{"compound": "CaB₂O(OH)₆·2H₂O", "space_group": "P1̄", "system": "holes", "method": "r2SCAN + spin-orbit coupling", "remark": "The holes are so heavy that they may hop rather than move in bands, which the calculation assumes", "thermopower S with 1e+18 carriers/cm³ at 300 K [μV K⁻¹]": 739, "thermopower S with 1e+19 carriers/cm³ at 300 K [μV K⁻¹]": 541, "thermopower S with 1e+20 carriers/cm³ at 300 K [μV K⁻¹]": 342, "thermopower S with 1e+21 carriers/cm³ at 300 K [μV K⁻¹]": 141}
{"compound": "Nb2 O7 Sn2", "space_group": "C2/m", "system": "holes", "method": "r2SCAN + spin-orbit coupling", "thermopower S with 1e+18 carriers/cm³ at 300 K [μV K⁻¹]": 515, "thermopower S with 1e+19 carriers/cm³ at 300 K [μV K⁻¹]": 319, "thermopower S with 1e+20 carriers/cm³ at 300 K [μV K⁻¹]": 139, "thermopower S with 1e+21 carriers/cm³ at 300 K [μV K⁻¹]": 39}
{"compound": "rhombohedral bismuth triiodide", "system": "electrons", "method": "r2SCAN + spin-orbit coupling", "thermopower S with 1e+18 carriers/cm³ at 300 K [μV K⁻¹]": -527, "thermopower S with 1e+19 carriers/cm³ at 300 K [μV K⁻¹]": -330, "thermopower S with 1e+20 carriers/cm³ at 300 K [μV K⁻¹]": -149, "thermopower S with 1e+21 carriers/cm³ at 300 K [μV K⁻¹]": -30}
{"compound": "Ag2HgGeTeSe3", "space_group": "Cm", "system": "electrons", "method": "HSE06 + spin-orbit coupling", "thermopower S with 1e+18 carriers/cm³ at 300 K [μV K⁻¹]": -162, "thermopower S with 1e+19 carriers/cm³ at 300 K [μV K⁻¹]": -64}
{"compound": "Ag2 Ca1 F8", "space_group": "I422", "system": "electrons", "method": "HSE06 + spin-orbit coupling", "thermopower S with 1e+18 carriers/cm³ at 300 K [μV K⁻¹]": -705, "thermopower S with 1e+19 carriers/cm³ at 300 K [μV K⁻¹]": -507, "thermopower S with 1e+20 carriers/cm³ at 300 K [μV K⁻¹]": -312, "thermopower S with 1e+21 carriers/cm³ at 300 K [μV K⁻¹]": -136}
{"compound": "GaGeS", "space_group": "R-3m", "system": "electrons", "method": "r2SCAN + spin-orbit coupling", "remark": "The undoped crystal's own electrons and holes change the coefficient by 10 μV/K or more up to 10¹⁸ per cm³ at 600 K and up to 10¹⁹ at 900 K, and the second set's often at heavier doping and lower temperature too. Those values hang on the gap, and on giving electrons and holes the same relaxation time. r2SCAN usually makes a gap too narrow. HSE06 gives these bands a gap of 0.67 eV", "thermopower S with 1e+18 carriers/cm³ at 300 K [μV K⁻¹]": -265, "thermopower S with 1e+19 carriers/cm³ at 300 K [μV K⁻¹]": -104, "thermopower S with 1e+20 carriers/cm³ at 300 K [μV K⁻¹]": -34}
{"compound": "wurtzite-derived zinc silicon nitride", "system": "holes", "method": "r2SCAN + spin-orbit coupling", "thermopower S with 1e+18 carriers/cm³ at 300 K [μV K⁻¹]": 690, "thermopower S with 1e+19 carriers/cm³ at 300 K [μV K⁻¹]": 492, "thermopower S with 1e+20 carriers/cm³ at 300 K [μV K⁻¹]": 298, "thermopower S with 1e+21 carriers/cm³ at 300 K [μV K⁻¹]": 131}
{"compound": "I2 O15 S4", "space_group": "P1", "system": "electrons", "method": "HSE06 + spin-orbit coupling", "thermopower S with 1e+18 carriers/cm³ at 300 K [μV K⁻¹]": -690, "thermopower S with 1e+19 carriers/cm³ at 300 K [μV K⁻¹]": -492, "thermopower S with 1e+20 carriers/cm³ at 300 K [μV K⁻¹]": -292, "thermopower S with 1e+21 carriers/cm³ at 300 K [μV K⁻¹]": -77}
{"compound": "As3 Ga4 P1", "space_group": "P4̄3m", "system": "electrons", "method": "r2SCAN + spin-orbit coupling", "thermopower S with 1e+18 carriers/cm³ at 300 K [μV K⁻¹]": -176, "thermopower S with 1e+19 carriers/cm³ at 300 K [μV K⁻¹]": -100, "thermopower S with 1e+20 carriers/cm³ at 300 K [μV K⁻¹]": -87}
{"compound": "In(NO₃)₃ (indium nitrate)", "space_group": "Cc", "system": "electrons", "method": "HSE06 + spin-orbit coupling", "remark": "The electrons are so heavy that they may hop rather than move in bands, which the calculation assumes", "thermopower S with 1e+18 carriers/cm³ at 300 K [μV K⁻¹]": -766, "thermopower S with 1e+19 carriers/cm³ at 300 K [μV K⁻¹]": -567, "thermopower S with 1e+20 carriers/cm³ at 300 K [μV K⁻¹]": -369, "thermopower S with 1e+21 carriers/cm³ at 300 K [μV K⁻¹]": -169}
{"compound": "O9 Sr3 W2", "space_group": "C2/c", "system": "electrons", "method": "HSE06 + spin-orbit coupling", "thermopower S with 1e+18 carriers/cm³ at 300 K [μV K⁻¹]": -521, "thermopower S with 1e+19 carriers/cm³ at 300 K [μV K⁻¹]": -325, "thermopower S with 1e+20 carriers/cm³ at 300 K [μV K⁻¹]": -147, "thermopower S with 1e+21 carriers/cm³ at 300 K [μV K⁻¹]": -49}
{"compound": "Ca5 O6 Zn1", "space_group": "C2/m", "system": "holes", "method": "HSE06 + spin-orbit coupling", "thermopower S with 1e+18 carriers/cm³ at 300 K [μV K⁻¹]": 776, "thermopower S with 1e+19 carriers/cm³ at 300 K [μV K⁻¹]": 578, "thermopower S with 1e+20 carriers/cm³ at 300 K [μV K⁻¹]": 383, "thermopower S with 1e+21 carriers/cm³ at 300 K [μV K⁻¹]": 207}
{"compound": "InSbO₄ (indium antimonate)", "space_group": "P2₁/c", "system": "holes", "method": "HSE06 + spin-orbit coupling", "thermopower S with 1e+18 carriers/cm³ at 300 K [μV K⁻¹]": 574, "thermopower S with 1e+19 carriers/cm³ at 300 K [μV K⁻¹]": 376, "thermopower S with 1e+20 carriers/cm³ at 300 K [μV K⁻¹]": 191, "thermopower S with 1e+21 carriers/cm³ at 300 K [μV K⁻¹]": 68}
{"compound": "B1 Dy1 Pt3", "space_group": "P4mm", "system": "electrons", "method": "r2SCAN + spin-orbit coupling", "remark": "The undoped crystal's own electrons and holes change the coefficient by 10 μV/K or more up to 10²¹ per cm³ at 300 K, up to 10²¹ at 600 K and up to 10²¹ at 900 K, and the second set's often at heavier doping and lower temperature too. Those values hang on the overlap, and on giving electrons and holes the same relaxation time. r2SCAN can close a real gap. In the DFT code and without spin-orbit coupling, HSE06 gives these bands no gap", "thermopower S with 1e+18 carriers/cm³ at 300 K [μV K⁻¹]": -1, "thermopower S with 1e+19 carriers/cm³ at 300 K [μV K⁻¹]": -1, "thermopower S with 1e+20 carriers/cm³ at 300 K [μV K⁻¹]": -1, "thermopower S with 1e+21 carriers/cm³ at 300 K [μV K⁻¹]": -3}
{"compound": "K₂SO₃ (potassium sulfite)", "space_group": "P3̄m1", "system": "holes", "method": "HSE06 + spin-orbit coupling", "remark": "The holes are so heavy that they may hop rather than move in bands, which the calculation assumes", "thermopower S with 1e+18 carriers/cm³ at 300 K [μV K⁻¹]": 742, "thermopower S with 1e+19 carriers/cm³ at 300 K [μV K⁻¹]": 544, "thermopower S with 1e+20 carriers/cm³ at 300 K [μV K⁻¹]": 346, "thermopower S with 1e+21 carriers/cm³ at 300 K [μV K⁻¹]": 157}
{"compound": "CaAl₁₂O₁₉ (calcium hexaaluminate)", "space_group": "P6₃/mmc", "system": "electrons", "method": "r2SCAN + spin-orbit coupling", "thermopower S with 1e+18 carriers/cm³ at 300 K [μV K⁻¹]": -395, "thermopower S with 1e+19 carriers/cm³ at 300 K [μV K⁻¹]": -208, "thermopower S with 1e+20 carriers/cm³ at 300 K [μV K⁻¹]": -68}